Zr6NbIr5 in Cmmm
functional: r2SCAN
spectral extent of optical hyperbolicity: 0.00 eV
average interband contribution to Im(ε) in the 800–2500 nm range: 47

AlZn3Au2 in Cmcm, orthorhombic
functional: r2SCAN
spectral extent of optical hyperbolicity: 0.00 eV
average interband contribution to Im(ε) in the 800–2500 nm range: 35

In4AgPt3Sr2 in P-4m2, tetragonal
functional: r2SCAN
spectral extent of optical hyperbolicity: 0.00 eV
average interband contribution to Im(ε) in the 800–2500 nm range: 41

Al2Cu4TiSc in I41/amd, tetragonal
functional: r2SCAN
spectral extent of optical hyperbolicity: 0.00 eV
average interband contribution to Im(ε) in the 800–2500 nm range: 25

In3NiMg2 in Cmcm, orthorhombic
functional: r2SCAN
spectral extent of optical hyperbolicity: 0.00 eV
average interband contribution to Im(ε) in the 800–2500 nm range: 48

SnAg3Ba2 in Fmmm, orthorhombic
functional: r2SCAN
spectral extent of optical hyperbolicity: 0.00 eV
average interband contribution to Im(ε) in the 800–2500 nm range: 27

Sn3Ir2Sc3 in P-62m, hexagonal
functional: r2SCAN
spectral extent of optical hyperbolicity: 0.00 eV
average interband contribution to Im(ε) in the 800–2500 nm range: 52

Pd7La3B2 in R-3m, rhombohedral
functional: r2SCAN
spectral extent of optical hyperbolicity: 0.00 eV
average interband contribution to Im(ε) in the 800–2500 nm range: 34

Ag2Ca4N in I41/amd, tetragonal
functional: r2SCAN
spectral extent of optical hyperbolicity: 0.00 eV
average interband contribution to Im(ε) in the 800–2500 nm range: 12

Ga3Pt2La in Cmcm, orthorhombic
functional: r2SCAN
spectral extent of optical hyperbolicity: 0.00 eV
average interband contribution to Im(ε) in the 800–2500 nm range: 29

CuPdBa2 in P21/m, monoclinic
functional: r2SCAN
spectral extent of optical hyperbolicity: 0.00 eV
average interband contribution to Im(ε) in the 800–2500 nm range: 15

ScCuAl2 in Cmcm
functional: r2SCAN
spectral extent of optical hyperbolicity: 0.00 eV
average interband contribution to Im(ε) in the 800–2500 nm range: 35

GaPt2Sc3 in P4/mmm, tetragonal
functional: r2SCAN
spectral extent of optical hyperbolicity: 0.00 eV
average interband contribution to Im(ε) in the 800–2500 nm range: 36

La3NiIn11 in P4/mmm
functional: r2SCAN
spectral extent of optical hyperbolicity: 0.00 eV
average interband contribution to Im(ε) in the 800–2500 nm range: 47

PdSrP in P-6m2, hexagonal
functional: r2SCAN
spectral extent of optical hyperbolicity: 0.52 eV
average interband contribution to Im(ε) in the 800–2500 nm range: 7.7

Sc7Pd2Se2 in Imm2
functional: r2SCAN
spectral extent of optical hyperbolicity: 0.00 eV
average interband contribution to Im(ε) in the 800–2500 nm range: 29

Sr2Ag3Zn4Sn in P-4m2
functional: r2SCAN
spectral extent of optical hyperbolicity: 0.00 eV
average interband contribution to Im(ε) in the 800–2500 nm range: 44

Al8Pd2La in C2/m, monoclinic
functional: r2SCAN
spectral extent of optical hyperbolicity: 0.00 eV
average interband contribution to Im(ε) in the 800–2500 nm range: 45

SnIn4HgS8 in R3m, rhombohedral
functional: r2SCAN
spectral extent of optical hyperbolicity: 0.00 eV
average interband contribution to Im(ε) in the 800–2500 nm range: 1.4

PtTe2 in P-3m1
functional: r2SCAN+rVV10
spectral extent of optical hyperbolicity: 0.00 eV
average interband contribution to Im(ε) in the 800–2500 nm range: 37

Y2Ag3Sn in Fmmm
functional: r2SCAN
spectral extent of optical hyperbolicity: 0.00 eV
average interband contribution to Im(ε) in the 800–2500 nm range: 36

AuRh8La3 in R-3m, rhombohedral
functional: r2SCAN
spectral extent of optical hyperbolicity: 0.00 eV
average interband contribution to Im(ε) in the 800–2500 nm range: 50

Au2PtCa in P4/mmm, tetragonal
functional: r2SCAN
spectral extent of optical hyperbolicity: 0.00 eV
average interband contribution to Im(ε) in the 800–2500 nm range: 43

Ca2Mg5Zn2Al in P4/mbm
functional: r2SCAN
spectral extent of optical hyperbolicity: 0.00 eV
average interband contribution to Im(ε) in the 800–2500 nm range: 56

CoTaHf in Fmmm, orthorhombic
functional: r2SCAN
spectral extent of optical hyperbolicity: 0.00 eV
average interband contribution to Im(ε) in the 800–2500 nm range: 56

SnGaRhNiLa in P4/nmm, tetragonal
functional: r2SCAN
spectral extent of optical hyperbolicity: 0.00 eV
average interband contribution to Im(ε) in the 800–2500 nm range: 31

Zn7AuSr2 in P-4m2, tetragonal
functional: r2SCAN
spectral extent of optical hyperbolicity: 0.00 eV
average interband contribution to Im(ε) in the 800–2500 nm range: 38

In2Ir2RhMgY3 in Amm2, orthorhombic
functional: r2SCAN
spectral extent of optical hyperbolicity: 0.00 eV
average interband contribution to Im(ε) in the 800–2500 nm range: 43

FeCoRhPt in I-4m2
functional: r2SCAN
spectral extent of optical hyperbolicity: 0.00 eV
average interband contribution to Im(ε) in the 800–2500 nm range: 34

Bi4In3Ba in C2/m, monoclinic
functional: r2SCAN+rVV10
spectral extent of optical hyperbolicity: 0.00 eV
average interband contribution to Im(ε) in the 800–2500 nm range: 52

Zn6Au2Rh in C2/m, monoclinic
functional: r2SCAN
spectral extent of optical hyperbolicity: 0.00 eV
average interband contribution to Im(ε) in the 800–2500 nm range: 33

BaZnIn4 in Cmcm
functional: r2SCAN
spectral extent of optical hyperbolicity: 0.00 eV
average interband contribution to Im(ε) in the 800–2500 nm range: 59